At the optB86b-vdW level, the Zn(In) defect in InAs (Pa-3, #205) (on 1 of 16 sublattice sites) shows a calculated gap between filled and empty levels of 0.000 eV. At the LDA level, the Pb(Bi) defect in BiSb3SeTe5 (Cm, #8) (on 1 of 4 sublattice sites) shows a calculated gap between filled and empty levels of 0.000 eV. According to HSE06@PBE, a neutral Sb vacancy in NaSbO3 (Fd-3m) (40-atom cell) has a calculated gap between filled and empty levels of 1.335 eV, a net spin moment of the cell of 5 μB and a largest spin moment on one atom of 0.435 μB. According to HSE06+D4, the V(As)^{0} defect (site 2 of 5) in In7P2As5 (R3m, #160) (calculated in a cell of 42 atoms) has a calculated gap between filled and empty levels of 0.000 eV and a largest spin moment on one atom of 0.059 μB. According to PBE+D3(BJ), Ga8SbAs7 (Fmm2, #42) (dopants on nearby sites) has a calculated gap between filled and empty levels of 0.018 eV. At the PBEsol level, the As(Si) defect in Ge3Si (P-4m2, #115) (on 1 of 8 sublattice sites) shows a calculated gap between filled and empty levels of 0.000 eV. At the LDA level, the Bi(Zn) defect (site 3 of 5) in Zn5Se4Te (Cm, #8) (on 1 of 15 sublattice sites) shows a calculated gap between filled and empty levels of 0.000 eV and a calculated widest gap near the Fermi level of 0.225 eV. At the HSE06 level, the Nb(Mo) defect in a sheet of MoSe2 (14.3% Nb substitution) shows a calculated gap between filled and empty levels of 0.159 eV, a net spin moment of the cell of 1 μB and a largest spin moment on one atom of 0.152 μB. According to r²SCAN+rVV10, In4Ga3As7 (Cm, #8) has a calculated gap between filled and empty levels of 0.108 eV. At the RPBE level, the Bi(Se) defect (next to 1 Cd and 3 Hg) in CdHgSe2 (Pmn21, #31) (25% Bi substitution) shows a calculated gap between filled and empty levels of 0.000 eV. At the PBE level, the Ge(Si)^{0} defect in Si2SnGe (P-4m2, #115) (calculated in a cell of 32 atoms) shows a calculated gap between filled and empty levels of 0.033 eV. According to PBEsol, In5N2P2As (I-4m2, #119) has a calculated gap between filled and empty levels of 0.000 eV. According to LDA, the P(S) defect (site 2 of 3) in TiS3 (P21/m, #11) (on 1 of 24 sublattice sites) has a calculated gap between filled and empty levels of 0.000 eV. According to PBE, the As(Te) defect (3-fold site) in Sb2STe2 (R3m, #160) (25% As substitution) has a calculated gap between filled and empty levels of 0.000 eV. According to r2SCAN, the V(Al)^{0} defect (next to 4 P) in Ga6Al2P7As (P3m1, #156) (calculated in a cell of 48 atoms) has a calculated gap between filled and empty levels of 0.000 eV. At the HSE06@PBE level, Sn substituting for Au in NaAuF4 (I4/mcm) (1 in 4) shows a calculated gap between filled and empty levels of 2.567 eV, a net spin moment of the cell of 1 μB and a largest spin moment on one atom of 0.585 μB.